Formula & Space group & Functional & Result \\
\hline
MgCdSn₂As₄ & I4̄ & r²SCAN & hole Fröhlich mass 0.31 mₑ; Frohlich mass (electron) 0.051 mₑ \\
C₁₅H₁₂N₂O₄S & P1̄ & r2SCAN+rVV10 & energy above hull (E_hull) 336 meV atom⁻¹; E_coh 5.05 eV atom⁻¹; volumetric mass density 1.63 g/cc \\